DFT results

According to r²SCAN+rVV10, pentaerythritol (C5H12O4) has a modulus of elasticity in shear of 8.9 GPa, a Young's modulus E of 23.9 GPa, a Poisson ratio of 0.34, a ρ_calc of 1.50 g cm⁻³, a K of 20.8 GPa and a universal elastic anisotropy index of 2.4. At the PET-OMat-S (machine-learned potential) level, TaYGe (space group P4/nmm, #129) shows an E_f of -0.61 eV/atom. At the HSE06 level, CsSb4O6Br (space group P6/mmm) shows a computed minimum vertical gap between the valence and conduction bands of 4.00 eV, a computed band gap with SOC of 3.74 eV and a computed lowest direct bandgap including spin-orbit interaction of 3.90 eV. At the r²SCAN+rVV10 level, TlICl (space group I4/mmm) shows an occupied Cl 3p band centre relative to the VBM of -2.14 eV.